Calculated properties

* Mg₆SeS₅ in C2/m, No. 12, native selenium interstitial (Seᵢ): DD-RSH-CAM (remark: further charges may be stable) transition level (2+/0) above E_v 0.76 eV, transition level (2+/0) below E_c 3.37 eV, transition level (0/2-) above E_v 3.89 eV, transition level (0/2-) below E_c 0.24 eV
* BaYCuSe₃ in Cmcm, No. 63, hydrogen in an interstitial position (Hᵢ): HSE transition level (+/-) above E_v 1.28 eV, transition level (+/-) below E_c 0.50 eV
* β-AgVO3 in Cm, W on V's site, site 2a at 0.42 0 0.64: r2SCAN with HSE06 band edges (remark: further charges may be stable) donor level (+/0) above E_v 2.33 eV, donor level (+/0) below E_c 0.52 eV
* ZnGaAsS in R3m, No. 160, arsenic monovacancy (V_{As}): r2SCAN with HSE06 band edges (remark: further charges may be stable) triple acceptor level (2-/3-) above E_v 1.83 eV, triple acceptor level (2-/3-) below E_c 0.09 eV
* rock-salt MgO, scandium substitutional on magnesium neighboring a nitrogen substitutional on oxygen (Sc_{Mg}–N_{O}): HSE double donor level (2+/+) above E_v 0.41 eV, double donor level (2+/+) below E_c 6.13 eV, donor level (+/0) above E_v 1.51 eV, donor level (+/0) below E_c 5.03 eV
* CaMgSe2 in R-3m, interstitial Mg: HSE (remark: further charges may be stable) double donor level (2+/+) above E_v 2.54 eV, double donor level (2+/+) below E_c 0.83 eV, donor level (+/0) above E_v 3.18 eV, donor level (+/0) below E_c 0.19 eV
* pyrochlore Y2Ge2O7 in Fd-3m, Fe on Y's site: r2SCAN with HSE06 band edges double donor level (2+/+) above E_v 0.67 eV, double donor level (2+/+) below E_c 4.52 eV, donor level (+/0) below E_c 4.38 eV, acceptor level (0/-) above E_v 3.28 eV, acceptor level (0/-) below E_c 1.91 eV
* Ti3GeO8 in C222, Sb on Ge's site: HSE (remark: further charges may be stable) donor level (+/0) above E_v 3.95 eV, donor level (+/0) below E_c 0.02 eV
* hexagonal La₂O₃, yttrium substitutional on lanthanum (Y_{La}): HSE donor level (+/0) above E_v 0.43 eV, donor level (+/0) below E_c 4.88 eV
* amorphous In₀.₁₄₂₉Ga₀.₁₄₂₉Zn₀.₁₄₂₉O₀.₅₇₁₄, nickel in an interstitial position (Niᵢ), site-to-site average: HSE (remark: this method failed its lab check; a learned potential made the glass) triple donor level (3+/2+) above E_v 0.65 eV, triple donor level (3+/2+) below E_c 2.04 eV
* BaGa₂Se₄ in Cccm, No. 66, nitrogen substitutional on selenium (N_{Se}), crystallographic site 8l, atomic coordinates 0.24, 0.91, 0: HSE donor level (+/0) above E_v 0.05 eV, donor level (+/0) below E_c 2.76 eV, acceptor level (0/-) above E_v 0.98 eV, acceptor level (0/-) below E_c 1.83 eV
* Cu₂O in Pn-3m, No. 224, oxygen monovacancy neighboring a magnesium substitutional on copper (V_{O}–Mg_{Cu}): HSE (remark: Mg_Cu–v_O(0) has rearranged away from the named sites) acceptor level (0/-) above E_v 1.80 eV, acceptor level (0/-) below E_c 0.23 eV